formula & symmetry & system & functional & result \\
\hline
ZnAlSbTe & R3m & electrons & HSE06+SOC & maximum S²σ/τ at 300 K 21 ×10¹⁰ W/(m K² s); maximum S²σ/τ at 600 K 79 ×10¹⁰ W/(m K² s); maximum S²σ/τ at 900 K 150 ×10¹⁰ W/(m K² s) \\
RhF3 & Pnma & - & r2SCAN meta-GGA & conduction-band effective mass 3.10 m_0 \\
RuAl(110) [Pm-3m]/Ca₂Ta₂O₇(110) [Fd-3m] & - & - & r²SCAN+rVV10 & shortest distance across the interface 1.86 angstrom; interface dipole 0.914 eV \\
Zr₃Ti₃NiSb₂ & P-62m & - & r2SCAN meta-GGA & Sb 5s orbital occupancy per atom 1.5; normalized first moment of the occupied Sb 5s projected density of states about EF -10.37 eV; Sb 5p orbital occupancy per atom 3.7; normalized first moment of the occupied Sb 5p projected density of states about EF -3.72 eV \\
SrMg2Ti2O7 & Imm2 & at 8 GPa & r2SCAN meta-GGA & lowest optical phonon frequency at Γ (imaginary shown as negative) -103.8 1/cm; average electronic part of the relative permittivity 4.764; polarization-averaged long-wavelength refractive index 2.183 \\
La₂PdZn & P2₁/m & - & r2SCAN meta-GGA & elastic constant C44 13.6 GPa; elastic constant C55 5.9 GPa; elastic constant C66 19.3 GPa; elastic constant C15 1.7 GPa; elastic constant C25 2.6 GPa; elastic constant C35 4.0 GPa \\
Y3Si5 & Fdd2 & - & r2SCAN meta-GGA & plasma energy ħω_p along a 2.3 eV; ħω_p,b 3.1 eV; plasma energy along the c axis 2.1 eV \\
KHgAuS₂ & P2/c & - & r²SCAN+rVV10 & distance to the convex hull 33 meV atom⁻¹; atomisation energy per atom 2.91 eV atom⁻¹; crystal density 6.48 g/cm^3; ΔHf (incl. SOC) -0.580 eV atom⁻¹ \\